| Formula | Space group | Method | Shear modulus [GPa] | Young's modulus [GPa] | Poisson ratio | Density [g/cm³] | Hydrostatic bulk modulus [GPa] | Universal anisotropy index |
|---|---|---|---|---|---|---|---|---|
| Ba2CaB18 | P4/mmm | r2SCAN | 120 | 285 | 0.19 | 3.74 | 152 | 0.90 |
| Ba5PdAu4 | P4/mmm | r2SCAN | 14.3 | 37.9 | 0.33 | 8.46 | 36.9 | 0.19 |